pyrophanite (MnTiO3) | r2SCAN+U | isochoric heat capacity (50 K): 10.0 J/(mol K) | isochoric heat capacity (100 K): 35.0 J/(mol K) | isochoric heat capacity (200 K): 75.0 J/(mol K) | isochoric heat capacity (298 K): 95.5 J/(mol K) | isochoric heat capacity (600 K): 116.0 J/(mol K) | isochoric heat capacity (1000 K): 121.5 J/(mol K); vs experiment: heat capacity 99.8 J/(mol K) (298 K)
Ba5Nb4O15 (P-3m1) | r2SCAN | isochoric heat capacity (50 K): 106 J/(mol K) | isochoric heat capacity (100 K): 245 J/(mol K) | isochoric heat capacity (200 K): 406 J/(mol K) | isochoric heat capacity (298 K): 485 J/(mol K) | isochoric heat capacity (600 K): 562 J/(mol K) | isochoric heat capacity (1000 K): 586 J/(mol K)
Cu2GeS3 (Imm2) | r2SCAN | isochoric heat capacity (50 K): 39.0 J/(mol K) | isochoric heat capacity (100 K): 80.4 J/(mol K) | isochoric heat capacity (200 K): 121.8 J/(mol K) | isochoric heat capacity (298 K): 135.6 J/(mol K) | isochoric heat capacity (600 K): 145.8 J/(mol K) | isochoric heat capacity (1000 K): 148.2 J/(mol K); vs experiment: Cu2GeS3 (high-temperature, F-43m): heat capacity 151 J/(mol K) (300 K)
Mg5Ni3O8 (R-3m) | r2SCAN+U | isochoric heat capacity (50 K): 13 J/(mol K) | isochoric heat capacity (100 K): 82 J/(mol K) | isochoric heat capacity (200 K): 229 J/(mol K) | isochoric heat capacity (298 K): 302 J/(mol K) | isochoric heat capacity (600 K): 371 J/(mol K) | isochoric heat capacity (1000 K): 389 J/(mol K)
YGe3 (Cmcm) | r2SCAN | isochoric heat capacity (50 K): 34.4 J/(mol K) | isochoric heat capacity (100 K): 70.4 J/(mol K) | isochoric heat capacity (200 K): 90.4 J/(mol K) | isochoric heat capacity (298 K): 95.6 J/(mol K) | isochoric heat capacity (600 K): 98.8 J/(mol K) | isochoric heat capacity (1000 K): 99.2 J/(mol K)
Ag3SbTe3 (R-3) | r2SCAN+rVV10 | isochoric heat capacity (50 K): 108.5 J/(mol K) | isochoric heat capacity (100 K): 151.9 J/(mol K) | isochoric heat capacity (200 K): 168.0 J/(mol K) | isochoric heat capacity (298 K): 171.5 J/(mol K) | isochoric heat capacity (600 K): 173.6 J/(mol K) | isochoric heat capacity (1000 K): 174.3 J/(mol K)
ZnMnCrS4 (Imma) | r2SCAN | isochoric heat capacity (50 K): 28.7 J/(mol K) | isochoric heat capacity (100 K): 82.6 J/(mol K) | isochoric heat capacity (200 K): 138.6 J/(mol K) | isochoric heat capacity (298 K): 156.8 J/(mol K) | isochoric heat capacity (600 K): 170.1 J/(mol K) | isochoric heat capacity (1000 K): 172.9 J/(mol K)
BaFe2(P2O7)F2 (Pmmn) | r2SCAN+U | isochoric heat capacity (50 K): 48 J/(mol K) | isochoric heat capacity (100 K): 122 J/(mol K) | isochoric heat capacity (200 K): 206 J/(mol K) | isochoric heat capacity (298 K): 251 J/(mol K) | isochoric heat capacity (600 K): 311 J/(mol K) | isochoric heat capacity (1000 K): 333 J/(mol K)
Er2CuB4O10 (P21/c) | r2SCAN | isochoric heat capacity (50 K): 27 J/(mol K) | isochoric heat capacity (100 K): 80 J/(mol K) | isochoric heat capacity (200 K): 177 J/(mol K) | isochoric heat capacity (298 K): 250 J/(mol K) | isochoric heat capacity (600 K): 357 J/(mol K) | isochoric heat capacity (1000 K): 398 J/(mol K)
NiS2O6F2 (P-3) | r2SCAN+U+rVV10 | isochoric heat capacity (50 K): 35 J/(mol K) | isochoric heat capacity (100 K): 82 J/(mol K) | isochoric heat capacity (200 K): 141 J/(mol K) | isochoric heat capacity (298 K): 177 J/(mol K) | isochoric heat capacity (600 K): 233 J/(mol K) | isochoric heat capacity (1000 K): 257 J/(mol K)
Cs3Fe2F9 (P63/mmc) | r2SCAN+U | isochoric heat capacity (50 K): 109 J/(mol K) | isochoric heat capacity (100 K): 192 J/(mol K) | isochoric heat capacity (200 K): 273 J/(mol K) | isochoric heat capacity (298 K): 308 J/(mol K) | isochoric heat capacity (600 K): 337 J/(mol K) | isochoric heat capacity (1000 K): 344 J/(mol K)
Ge3F8 (P21/c) | r2SCAN+rVV10 | isochoric heat capacity (50 K): 52 J/(mol K) | isochoric heat capacity (100 K): 117 J/(mol K) | isochoric heat capacity (200 K): 195 J/(mol K) | isochoric heat capacity (298 K): 230 J/(mol K) | isochoric heat capacity (600 K): 262 J/(mol K) | isochoric heat capacity (1000 K): 270 J/(mol K)
RbAuTe (Pmma) | r2SCAN+rVV10 | isochoric heat capacity (50 K): 49.8 J/(mol K) | isochoric heat capacity (100 K): 65.4 J/(mol K) | isochoric heat capacity (200 K): 72.0 J/(mol K) | isochoric heat capacity (298 K): 73.5 J/(mol K) | isochoric heat capacity (600 K): 74.4 J/(mol K) | isochoric heat capacity (1000 K): 74.7 J/(mol K)
YNb3S6 (P63/mcm) | r2SCAN | isochoric heat capacity (50 K): 31 J/(mol K) | isochoric heat capacity (100 K): 99 J/(mol K) | isochoric heat capacity (200 K): 185 J/(mol K) | isochoric heat capacity (298 K): 216 J/(mol K) | isochoric heat capacity (600 K): 241 J/(mol K) | isochoric heat capacity (1000 K): 246 J/(mol K)
CsCl-type RhIn (Pm-3m) | r2SCAN | isochoric heat capacity (50 K): 17.4 J/(mol K) | isochoric heat capacity (100 K): 36.2 J/(mol K) | isochoric heat capacity (200 K): 45.8 J/(mol K) | isochoric heat capacity (298 K): 48.0 J/(mol K) | isochoric heat capacity (600 K): 49.4 J/(mol K) | isochoric heat capacity (1000 K): 49.8 J/(mol K)
SnW2O8 (P2/c) | r2SCAN | isochoric heat capacity (50 K): 30 J/(mol K) | isochoric heat capacity (100 K): 78 J/(mol K) | isochoric heat capacity (200 K): 153 J/(mol K) | isochoric heat capacity (298 K): 196 J/(mol K) | isochoric heat capacity (600 K): 248 J/(mol K) | isochoric heat capacity (1000 K): 264 J/(mol K)
CaTeO3 (P21) | r2SCAN | isochoric heat capacity (50 K): 23.5 J/(mol K) | isochoric heat capacity (100 K): 52.0 J/(mol K) | isochoric heat capacity (200 K): 83.5 J/(mol K) | isochoric heat capacity (298 K): 99.0 J/(mol K) | isochoric heat capacity (600 K): 116.5 J/(mol K) | isochoric heat capacity (1000 K): 121.5 J/(mol K)
orthorhombic perovskite CaCrO3 | r2SCAN+U | isochoric heat capacity (50 K): 8.0 J/(mol K) | isochoric heat capacity (100 K): 33.0 J/(mol K) | isochoric heat capacity (200 K): 74.5 J/(mol K) | isochoric heat capacity (298 K): 95.5 J/(mol K) | isochoric heat capacity (600 K): 116.0 J/(mol K) | isochoric heat capacity (1000 K): 121.5 J/(mol K)
YBiO3 (R3c) | r2SCAN | isochoric heat capacity (50 K): 24.0 J/(mol K) | isochoric heat capacity (100 K): 52.0 J/(mol K) | isochoric heat capacity (200 K): 89.0 J/(mol K) | isochoric heat capacity (298 K): 105.0 J/(mol K) | isochoric heat capacity (600 K): 119.0 J/(mol K) | isochoric heat capacity (1000 K): 122.5 J/(mol K)
Fe3PtN (Pm-3m) | r2SCAN | isochoric heat capacity (50 K): 31.5 J/(mol K) | isochoric heat capacity (100 K): 66.0 J/(mol K) | isochoric heat capacity (200 K): 95.0 J/(mol K) | isochoric heat capacity (298 K): 107.5 J/(mol K) | isochoric heat capacity (600 K): 119.5 J/(mol K) | isochoric heat capacity (1000 K): 122.5 J/(mol K)
L12 VRh3 | r2SCAN | isochoric heat capacity (50 K): 20.0 J/(mol K) | isochoric heat capacity (100 K): 59.6 J/(mol K) | isochoric heat capacity (200 K): 86.8 J/(mol K) | isochoric heat capacity (298 K): 93.6 J/(mol K) | isochoric heat capacity (600 K): 98.0 J/(mol K) | isochoric heat capacity (1000 K): 99.2 J/(mol K)
La2ZnSe4 (Fd-3m) | r2SCAN+rVV10 | isochoric heat capacity (50 K): 78.4 J/(mol K) | isochoric heat capacity (100 K): 135.8 J/(mol K) | isochoric heat capacity (200 K): 163.1 J/(mol K) | isochoric heat capacity (298 K): 169.4 J/(mol K) | isochoric heat capacity (600 K): 173.6 J/(mol K) | isochoric heat capacity (1000 K): 174.3 J/(mol K)
rhombohedral Ba2BiTaO6 | r2SCAN | isochoric heat capacity (50 K): 72 J/(mol K) | isochoric heat capacity (100 K): 129 J/(mol K) | isochoric heat capacity (200 K): 188 J/(mol K) | isochoric heat capacity (298 K): 214 J/(mol K) | isochoric heat capacity (600 K): 239 J/(mol K) | isochoric heat capacity (1000 K): 245 J/(mol K)
HfVO4 (P2/c) | r2SCAN+U | isochoric heat capacity (50 K): 12.0 J/(mol K) | isochoric heat capacity (100 K): 37.8 J/(mol K) | isochoric heat capacity (200 K): 83.4 J/(mol K) | isochoric heat capacity (298 K): 109.2 J/(mol K) | isochoric heat capacity (600 K): 136.8 J/(mol K) | isochoric heat capacity (1000 K): 144.6 J/(mol K)